DFT results

Crystal & Theory & Energy difference ΔE with respect to the starting configuration [eV] \\
\hline
Si: the Si(001) surface with 2 Cl and 2 H added, structure f8907c & DFT-r2SCAN & -1.98 \\